Simulation summary

HSEsol run on RhCuAl2 (P4/mmm) finished: cell volume (Z = 1) = 51.56 Å³, volume per atom = 12.89 Å³
optB88-vdW run on HfRh4Zn2Si (P4/mmm) finished: unit-cell volume = 114.3 Å³, number of formula units Z = 1
PBEsol run on ordered Sn0.5Si0.5O2 (P21) finished: volume of the unit cell = 215.6 Å³, number of atoms in the cell = 12
PBE+D3(BJ) run on In3GaTe4 (Cm) finished: volume of the unit cell = 541.4 Å³, number of formula units Z = 2, volume per atom = 33.84 Å³
r2SCAN run on CoSn (P6/mmm) finished: unit cell volume (Z = 3) = 102.7 Å³
PBEsol run on copper dialuminide (P2/m) finished: unit-cell volume (6 atoms) = 85.04 Å³, volume per atom = 14.17 Å³
r2SCAN run on FeTiTe (F-43m) finished: conventional cell volume (Z = 4) = 199.6 Å³, volume per atom = 16.63 Å³
r2SCAN run on ThMn4Al8 (I4/mmm) finished: conventional cell volume = 415.5 Å³, number of atoms in the cell = 26
r2SCAN run on HfTa2B2C (Cmmm) finished: volume of the conventional unit cell (12 atoms) = 141.8 Å³
PBE+D3(BJ) run on BiSbSeTe2 (C2/m) finished: unit cell volume = 611.7 Å³, number of atoms in the cell = 20
PBEsol run on YZrTiN3 (P3m1) finished: cell volume V (6 atoms) = 69.72 Å³
PBE run on kesterite-type CZTS finished: unit cell volume = 326.9 Å³, number of formula units Z = 2
PBEsol run on InB3P2As2 (Cm) finished: unit cell volume = 247.8 Å³, number of atoms in the cell = 16
r2SCAN+rVV10 run on vacancy-ordered double perovskite rubidium hexabromopalladate (Fm-3m) finished: cell volume = 1095 Å³, number of formula units Z = 4
r2SCAN run on Li3MnNb4O12 (P1) finished: unit cell volume = 217.4 Å³, number of atoms in the cell = 20
r2SCAN run on LiCuFe4O8 (R3m) finished: unit cell volume (hexagonal axes, 42 atoms) = 433.0 Å³, volume per atom = 10.31 Å³